| Formula | Space group | System | Theory | Remark | Result |
|---|---|---|---|---|---|
| K4CeTb3S8 | R-3m | - | r2SCAN+rVV10 | - | site moments without the 4f moments of Tb (Ce) 0.99 μB |
| monoclinic La₂NiCoO₆ | P2₁/c | - | r2SCAN+U | - | electron density of states mass 1.0 m_e; effective density of conduction states at 300 K 2.6e+19 per cm³; distance to the next conduction band of its spin 0.00 eV; distance to the conduction bottom of the other spin 0.99 eV; hole mass 0.70 m_e; hole density of states mass 1.1 m_e |
| monoclinic In₅Al | Cm | - | r2SCAN | - | unscreened plasma energy of free electrons 8.29 eV; least unscreened plasma energy over polarisations 7.41 eV; lowest plasmon 11.48 eV; plasmonic quality −ε1/ε2 at 633 nm 1.9; sunlight absorbed by an opaque piece 12 %; daylight through a 10 nm film 13 % |
| orthorhombic ZnAlON | Pmc2₁ | - | r2SCAN shifted to the HSE06 gap | - | calculated onset above band gap 0.37 eV; onset of direct absorption at 10 per μm 4.60 eV; direct absorption at 589 nm 0.00 per μm; efficiency of an ideal solar cell 0.5 μm thick by direct absorption 4.9 % |
| orthorhombic In₂Ga₃P₃S₃ | Pmm2 | temperature: 600 K | r2SCAN | - | lattice thermal conductivity within one 100 nm grain (a) 3.9 W/(m K); lattice thermal conductivity within one 100 nm grain (b) 1.1 W/(m K); lattice thermal conductivity within one 100 nm grain (c) 1.8 W/(m K) |
| 2H-ZnS | - | substitutional Cu impurity at the Zn site (Cu(Zn)), growth conditions most conducive to defect formation | r2SCAN with HSE06 band edges | further charges may be stable | formation energy with Fermi level at valence band top (charge 0) 0.26 eV; formation energy with Fermi level at valence band top (charge -1) 1.76 eV |
| K2C2O4·H2O | C2/c | - | r2SCAN | - | highest phonon frequency 3408 cm-1; highest longitudinal phonon frequency at gamma 3408 cm-1; mean phonon frequency 708 cm-1; Debye temperature of the mean phonon frequency 1359 K; widest phonon gap 1638 cm-1; zero point energy 131.7 meV/atom |
| tetragonal GdTl | P4/mmm | - | r2SCAN | - | magnetic moment 0.00 μB/atom |